Computed values

When CdInAsTe [R3m] is calculated with GGA-PBEsol, the volume of the unit cell (hexagonal axes) is 373.0 Å³ and the number of formula units Z is 3.
When ST12 silicon is calculated with HSE06 hybrid DFT, the unit-cell volume (12 atoms) is 216.0 Å³.